Simulation summary

Hf3InN (hafnium indium nitride) (Pm-3m)
functional: HISS
cell volume V: 88.11 Å³
number of atoms in the cell: 5

CaCdOSe (P6_3mc)
functional: DFT (PBEsol)
cell volume V: 163.9 Å³
number of atoms in the cell: 8
volume per atom: 20.49 Å³

MgTiPd4Zn2 intermetallic (P4/mmm)
functional: DFT (r2SCAN)
cell volume V (Z = 1): 117.5 Å³

Rb2NiO2 (rubidium nickel oxide) (I4/mmm)
functional: hybrid DFT (HSE06)
cell volume V (Z = 2): 231.8 Å³

K3NaS2O8 (P-3m1)
functional: DFT (PBE)
cell volume V: 211.2 Å³
number of atoms in the cell: 14

Zr4CrCN4 (Imm2)
functional: DFT (PBEsol)
cell volume V: 228.1 Å³
number of atoms in the cell: 20

Ag2HgSnSe4 (silver mercury tin selenide) (I-42m)
functional: optB86b-vdW
cell volume V: 452.5 Å³
number of formula units Z: 2
volume per atom: 28.28 Å³

YFeB2O6 (R-3)
functional: hybrid DFT (HSE06)
remark: not the ground state
cell volume V (hexagonal axes): 310.4 Å³
number of atoms in the cell: 30
volume per atom: 10.35 Å³